DFT results

We ran r²SCAN with HSE06 band edges on Zr on Ba's site in BaZrF6 (space group Cmme) and found that its no-phonon line energy for hole trapping by the defect in charge state +1 is 6.46 eV, its lattice relaxation energy for hole capture by the +1 charge state is 1.74 eV, its mean phonon energy of the q → q + 1 hole-capture transition with q = +1 is 55 meV, its lower bound on the HR factor for hole capture at charge +1 is 31.7, its classical barrier for nonradiative hole capture in charge state +1 is 3.21 eV and its emission peak energy for radiative hole capture in charge state +1 is 4.73 eV.
When interstitial S in Zn4Se3S (space group P-43m) is calculated with r²SCAN with HSE06 band edges, the E_ZPL (electron capture, initial charge +1) is 1.93 eV and the mean phonon energy Eph for capture of an electron by the +1 charge state is 37 meV.
When O at the Sb position (OSb) in Sn2Cd2SbP3 (space group C2) is calculated with r²SCAN+rVV10 with HSE06 band edges, the no-phonon line energy for hole trapping by the defect in charge state -1 is 0.47 eV, the lattice relaxation energy for hole capture by the -1 charge state is 0.22 eV, the mean phonon energy of the q → q + 1 hole-capture transition with q = -1 is 22 meV and the classical barrier for nonradiative hole capture in charge state -1 is 0.07 eV.
When H at the O position (HO) in α-Al2O3 (space group R-3c) is calculated with r²SCAN with HSE06 band edges (remark: further charges may be stable), the no-phonon line energy for hole trapping by the defect in charge state 0 is 7.04 eV, the lattice relaxation energy for hole capture by the 0 charge state is 1.96 eV, the mean phonon energy of the q → q + 1 hole-capture transition with q = 0 is 113 meV, the lower bound on the HR factor for hole capture at charge 0 is 17.4, the classical barrier for nonradiative hole capture in charge state 0 is 3.30 eV and the emission peak energy for radiative hole capture in charge state 0 is 5.08 eV.